Calculated properties

With the RPA on the volume (on r²SCAN's orbitals), we obtain for MgCu2-type Fe2Y a V_RPA of 16.67 Å^3/atom.